[r2SCAN+rVV10] RuBaC in P4_2/mmc: unit cell volume = 132.0 Å³, number of formula units Z = 2
[DFT-LDA] Pb3S2Se in I4/mmm: cell volume (12 atoms) = 304.1 Å³
[HSE06 hybrid DFT] Mo3LaO6 in P-1: unit cell volume = 510.8 Å³, number of atoms in the cell = 40
[vdW-DF3-opt2] Sr2SI2 in R-3m: cell volume (hexagonal axes) = 545.3 Å³, number of atoms in the cell = 15
[r2SCAN meta-GGA] PdSc2Si2 in C2/m: unit cell volume (Z = 4) = 345.6 Å³
[PET-OMat-S (machine-learned potential)] Cu2AgWTi in I4mm: unit cell volume (Z = 2) = 147.4 Å³, volume per atom = 14.74 Å³
[PET-OMAD-S (machine-learned potential)] MgTaRuCu in P42/mmc: unit cell volume (Z = 2) = 118.4 Å³
[r2SCAN meta-GGA] RhY3O in Cmcm: unit cell volume (Z = 4) = 406.2 Å³
[MEAM (force field)] Ni3Al4 in C2/m (remark: doubtful: it relaxed to a cell whose proportions differ from the given one's by over 8%): volume of the unit cell (14 atoms) = 195.3 Å³
[DFT (PBEsol)] Ni2LaSi3 in P6/mmm: conventional cell volume (6 atoms) = 88.69 Å³
[DFT (PBE)] GaInAsSb in R3m: cell volume V (hexagonal axes) = 357.9 Å³, number of formula units Z = 3
[SCAN+rVV10] Au2SiS3 in Cmc21: volume of the unit cell (Z = 4) = 538.7 Å³
[r2SCAN+D3(BJ)-ATM] Ba2LaRuO6 in P-1 (remark: not the ground state): unit-cell volume = 155.9 Å³, number of atoms in the cell = 10
[WC] EuGe2-type CaSi2 in P-3m1: volume of the conventional unit cell = 63.32 Å³, number of atoms in the cell = 3
[DFT (PBEsol)] CoZrH3 in Cmcm: unit-cell volume (Z = 4) = 152.6 Å³, volume per atom = 7.628 Å³
[r2SCAN meta-GGA] Pd4Y2P3 in I-4m2: unit cell volume = 316.6 Å³, number of atoms in the cell = 18